Q: What does DFT-PBEsol give for orthorhombic Zn$_3$MgF$_8$ (Immm)?
A: The unit cell volume is 275.3 Å³ and the number of formula units Z is 2.

Q: What does DFT-PBEsol give for C15 W$_2$Hf?
A: The unit-cell volume (Z = 8) is 429.1 Å³ and the volume per atom is 17.88 Å³.

Task: estimate the r²SCAN+U result for orthorhombic TiSrBaF$_6$ (Pbcn).
Answer: cell volume (36 atoms) 596.5 Å³ and volume per atom 16.57 Å³

Task: estimate the DFT-PBEsol result for orthorhombic RhIrTi$_2$ (Cmcm).
Answer: unit cell volume (16 atoms) 238.9 Å³ and volume per atom 14.93 Å³